When Ta3IrAl2C [Fd-3m] is calculated with r2SCAN, the E above hull is 0.0 meV per atom, the cohesion energy is 7.36 eV/atom, the electronic DOS g(EF) is 0.31 per eV per atom, the band-structure Sommerfeld coefficient γ_band is 5.18 mJ/(mol K²), the theoretical density is 13.32 g/cm³ and the SOC-corrected formation energy is -0.823 eV/atom. We ran PBEsol+DMFT on Ruddlesden–Popper SRO327 (Sr3Ru2O7) [I4/mmm] (-2% biaxial strain in the (110) plane) and found that its electronic specific-heat coefficient γ is 67.97 mJ/(mol K²). In the lab, unstrained Sr3Ru2O7 (Ccce) shows a Sommerfeld coefficient of 220 mJ/(mol K²) (zero magnetic field, low-temperature C/T). We ran r2SCAN on LaAu2 [P6/mmm] and found that its E above hull is 0.0 meV per atom, its cohesion energy is 4.48 eV/atom, its electronic DOS g(EF) is 0.72 per eV per atom, its band-structure Sommerfeld coefficient γ_band is 5.10 mJ/(mol K²), its theoretical density is 12.14 g/cm³ and its SOC-corrected formation energy is -0.901 eV/atom. When ScMg3Cu8 [R3m] is calculated with r2SCAN, the E above hull is 5 meV per atom, the cohesion energy is 3.53 eV/atom, the electronic DOS g(EF) is 0.55 per eV per atom, the band-structure Sommerfeld coefficient γ_band is 15.5 mJ/(mol K²) and the theoretical density is 6.11 g/cm³. When Ca8Cu2In [C2/m] is calculated with r2SCAN, the E above hull is 83 meV per atom, the cohesion energy is 2.54 eV/atom, the electronic DOS g(EF) is 0.60 per eV per atom, the band-structure Sommerfeld coefficient γ_band is 15.6 mJ/(mol K²) and the theoretical density is 2.66 g/cm³. We ran r²SCAN+rVV10 on RbHf2Br9 [P2/c] and found that its lattice vibrational entropy at 50 K is 132 J/(mol K), its lattice vibrational entropy at 100 K is 272 J/(mol K), its lattice vibrational entropy at 200 K is 455 J/(mol K), its lattice vibrational entropy at 298 K is 569 J/(mol K), its lattice vibrational entropy at 600 K is 775 J/(mol K) and its lattice vibrational entropy at 1000 K is 928 J/(mol K). When MgScCo3Ni [R3m] is calculated with PBEsol+DMFT, the electronic specific-heat coefficient γ is 56.202 mJ/(mol K²). We ran PBEsol+DMFT on Ta5VN6 [P-6] and found that its electronic specific-heat coefficient γ is 2.76 mJ/(mol K²).